Computed values

With r2SCAN, we obtain for CaLa2Au in Cmcm a states at the Fermi level of 0.94 per eV per atom.